## HfO2 (Pca21), La on Hf's site
r2SCAN with HSE06 band edges results
emission width at 300 K (electron capture at charge 0): 0.68 eV

## Sn₂GeO₆ (P4₂/mnm, #136)
the study of doping limits (r2SCAN+rVV10, against HSE06's band edges) results
p-type doping limit above the valence-band top: 0.65 eV
n-type doping limit below the conduction-band bottom: -1.98 eV

## C₂₀H₄₀Cl₂CoN₈O₆ (P-1, #2)
r2SCAN+rVV10 results
magnetic moment: 0.04 μB per atom

## pyrite PdSe₂, at 8 GPa
SG4 results
lowest optical phonon at the zone centre (negative if imaginary): 47.98 cm⁻¹

## Sc₃Ru₂RhGa₃ (P-62m, #189)
DFT (r2SCAN) results
shear modulus: 31.4 GPa
Young's modulus: 87.5 GPa
Poisson ratio: 0.39
density: 7.25 g/cm³
hydrostatic bulk modulus: 131 GPa
universal anisotropy index: 1.7

## GdCu4Al8 (I4/mmm)
DFT (r2SCAN) results
elastic constant (C11): 210 GPa
elastic constant (C12): 69.6 GPa
elastic constant (C13): 60.9 GPa
elastic constant (C33): 215 GPa
elastic constant (C44): 69.4 GPa
elastic constant (C66): 83.2 GPa

## CsClF₂ (Pnnm, #58)
DFT (r2SCAN) results
electrons per atom (filled shells, Cs 5p): 6.0
band centre from the valence band top (filled shells, Cs 5p): -5.36 eV
electrons per atom (filled shells, Cl 3p): 4.6
band centre from the valence band top (filled shells, Cl 3p): -1.71 eV
electrons per atom (filled shells, F 2p): 5.5
band centre from the valence band top (filled shells, F 2p): -2.39 eV

## Pt₂Ge (I4/mmm, #139), (101) surface plane
RPBE results
adsorption energy of H by RPBE: -0.09 eV
adsorption energy of CO by RPBE: -1.14 eV
adsorption energy of H less that of CO by RPBE: 1.05 eV